First-principles data

Task: estimate the r2SCAN result for AuSb2 with Pt on 2 of 8 Au sites and Ga on 3 of 16 Sb sites.
Answer: volumetric change from elements to compound -6.40 %, enthalpy of formation -0.183 eV/atom and energy relative to the lowest-energy decomposition products 0.035 eV/atom

Task: estimate the r2SCAN result for Ni₃Sn₂ with 6/12 substitution of Ni atoms by Pt and 3/8 substitution of Sn atoms by Sb (remark: it fails the test of stability).
Answer: volumetric change from elements to compound -13.0 %, enthalpy of formation -0.350 eV/atom and energy relative to the lowest-energy decomposition products 0.089 eV/atom